Within PBEsol, SrCuAs (P6₃/mmc, No. 194) is found to have a lowest zone-center optical phonon frequency (negative if imaginary) of 82.93 1/cm, a linear CTE α_avg (300 K) of 14.06 ×10⁻⁶ K⁻¹, a macroscopic Grüneisen parameter at 300 K of 1.438, a heat capacity C_p at 300 K of 73.53 J/(mol K) and a S at 298.15 K of 113.37 J/(mol K). Ge₃C (R3m, No. 160) was studied in PET-OMAD-S (machine-learned potential), where its lowest zone-center optical phonon frequency (negative if imaginary) equals 80.52 1/cm, its linear CTE α_avg (300 K) equals 6.934 ×10⁻⁶ K⁻¹, its α_⊥c(300 K) equals 11.92 ×10⁻⁶ K⁻¹, its c-axis coefficient of thermal expansion (CTE) at 300 K equals -3.036 ×10⁻⁶ K⁻¹, its macroscopic Grüneisen parameter at 300 K equals 0.946 and its heat capacity C_p at 300 K equals 84.48 J/(mol K). Ti₃Sn (Pm3̄n, No. 223) was studied in PET-OMAD-S (machine-learned potential), where its lowest zone-center optical phonon frequency (negative if imaginary) equals 89.97 1/cm, its linear CTE α_avg (300 K) equals 11.46 ×10⁻⁶ K⁻¹, its macroscopic Grüneisen parameter at 300 K equals 1.666, its heat capacity C_p at 300 K equals 96.00 J/(mol K) and its S at 298.15 K equals 130.44 J/(mol K). Sc2RuCo (P4/mmm) was studied in PBEsol, where its lowest zone-center optical phonon frequency (negative if imaginary) equals 146.6 1/cm, its linear CTE α_avg (300 K) equals 9.348 ×10⁻⁶ K⁻¹, its α_⊥c(300 K) equals 9.636 ×10⁻⁶ K⁻¹, its c-axis coefficient of thermal expansion (CTE) at 300 K equals 8.772 ×10⁻⁶ K⁻¹, its macroscopic Grüneisen parameter at 300 K equals 1.568 and its heat capacity C_p at 300 K equals 95.68 J/(mol K). Within PBEsol, Ti₃In (Pm3̄n, No. 223) is found to have a lowest zone-center optical phonon frequency (negative if imaginary) of 101.0 1/cm, a linear CTE α_avg (300 K) of 10.15 ×10⁻⁶ K⁻¹, a macroscopic Grüneisen parameter at 300 K of 1.547, a heat capacity C_p at 300 K of 98.56 J/(mol K) and a S at 298.15 K of 127.68 J/(mol K). NbSi (Cmcm, No. 63) was studied in PBEsol, where its lowest zone-center optical phonon frequency (negative if imaginary) equals 184.8 1/cm, its linear CTE α_avg (300 K) equals 7.696 ×10⁻⁶ K⁻¹, its macroscopic Grüneisen parameter at 300 K equals 1.890, its heat capacity C_p at 300 K equals 44.30 J/(mol K) and its S at 298.15 K equals 48.94 J/(mol K). Within r2SCAN, ordered Cd₀.₂₅Mg₀.₇₅O (Cmmm, No. 65) is found to have a lowest zone-center optical phonon frequency (negative if imaginary) of 157.4 1/cm, a linear CTE α_avg (300 K) of 11.24 ×10⁻⁶ K⁻¹, a macroscopic Grüneisen parameter at 300 K of 1.728, a heat capacity C_p at 300 K of 40.14 J/(mol K) and a S at 298.15 K of 35.02 J/(mol K). Within PBEsol, AuPt2 (P-3m1) is found to have a lowest zone-center optical phonon frequency (negative if imaginary) of 59.38 1/cm, a linear CTE α_avg (300 K) of 9.797 ×10⁻⁶ K⁻¹, an α_⊥c(300 K) of 7.670 ×10⁻⁶ K⁻¹, a c-axis coefficient of thermal expansion (CTE) at 300 K of 14.05 ×10⁻⁶ K⁻¹, a macroscopic Grüneisen parameter at 300 K of 2.727 and a heat capacity C_p at 300 K of 76.89 J/(mol K). half-Heusler LiMgSb (F4̄3m, No. 216) was studied in PET-OMAD-S (machine-learned potential), where its lowest zone-center optical phonon frequency (negative if imaginary) equals 217.2 1/cm, its linear CTE α_avg (300 K) equals 16.26 ×10⁻⁶ K⁻¹, its macroscopic Grüneisen parameter at 300 K equals 1.128, its heat capacity C_p at 300 K equals 70.14 J/(mol K) and its S at 298.15 K equals 95.19 J/(mol K). Within PET-OMAD-S (machine-learned potential), ordered Sc₀.₅In₀.₅N (Cmmm, No. 65) is found to have a lowest zone-center optical phonon frequency (negative if imaginary) of 114.0 1/cm, a linear CTE α_avg (300 K) of 9.770 ×10⁻⁶ K⁻¹, a macroscopic Grüneisen parameter at 300 K of 1.889, a heat capacity C_p at 300 K of 41.24 J/(mol K) and a S at 298.15 K of 41.12 J/(mol K). Within PBEsol, ordered Ga₀.₂₅Al₀.₇₅Sb (Cm, No. 8) is found to have a lowest zone-center optical phonon frequency (negative if imaginary) of 41.47 1/cm, a linear CTE α_avg (300 K) of 3.343 ×10⁻⁶ K⁻¹, a macroscopic Grüneisen parameter at 300 K of 0.406, a heat capacity C_p at 300 K of 46.10 J/(mol K) and a S at 298.15 K of 70.22 J/(mol K). MgSc3C (Pm-3m) was studied in r2SCAN, where its lowest zone-center optical phonon frequency (negative if imaginary) equals 184.7 1/cm, its linear CTE α_avg (300 K) equals 7.688 ×10⁻⁶ K⁻¹, its macroscopic Grüneisen parameter at 300 K equals 1.071, its heat capacity C_p at 300 K equals 114.00 J/(mol K) and its S at 298.15 K equals 127.40 J/(mol K). Within PET-OMAD-S (machine-learned potential), CaO (P63/mmc) is found to have a lowest zone-center optical phonon frequency (negative if imaginary) of 178.6 1/cm, a linear CTE α_avg (300 K) of 9.476 ×10⁻⁶ K⁻¹, an α_⊥c(300 K) of 5.050 ×10⁻⁶ K⁻¹, a c-axis coefficient of thermal expansion (CTE) at 300 K of 18.33 ×10⁻⁶ K⁻¹, a macroscopic Grüneisen parameter at 300 K of 1.198 and a heat capacity C_p at 300 K of 42.66 J/(mol K). As measured, CaO (Fm-3m) has a linear thermal expansion coefficient of 13 10⁻⁶/K (ceramic, 298 to 673 K, 96.3% dense) and a Grüneisen parameter of 1.27. As measured, CaO (lime, Fm-3m) has a heat capacity of 42.8 J/(mol K) (298 K). As measured, CaO (rock salt, Fm-3m) has a linear thermal expansion coefficient of 13.8 10⁻⁶/K. Li₂PdAl (F4̄3m, No. 216) was studied in PET-OMAD-S (machine-learned potential), where its lowest zone-center optical phonon frequency (negative if imaginary) equals 204.7 1/cm, its linear CTE α_avg (300 K) equals 17.97 ×10⁻⁶ K⁻¹, its macroscopic Grüneisen parameter at 300 K equals 1.469, its heat capacity C_p at 300 K equals 87.80 J/(mol K) and its S at 298.15 K equals 99.64 J/(mol K). GaAl2P2Sb (Imm2) was studied in PET-OMAD-S (machine-learned potential), where its lowest zone-center optical phonon frequency (negative if imaginary) equals 70.41 1/cm, its linear CTE α_avg (300 K) equals 2.308 ×10⁻⁶ K⁻¹, its macroscopic Grüneisen parameter at 300 K equals 0.302, its heat capacity C_p at 300 K equals 131.64 J/(mol K) and its S at 298.15 K equals 166.98 J/(mol K). AlB₅N₆ (R3, No. 146) was studied in PET-OMAD-S (machine-learned potential), where its lowest zone-center optical phonon frequency (negative if imaginary) equals 344.7 1/cm, its linear CTE α_avg (300 K) equals 2.119 ×10⁻⁶ K⁻¹, its macroscopic Grüneisen parameter at 300 K equals 0.792, its heat capacity C_p at 300 K equals 122.8 J/(mol K) and its S at 298.15 K equals 59.63 J/(mol K).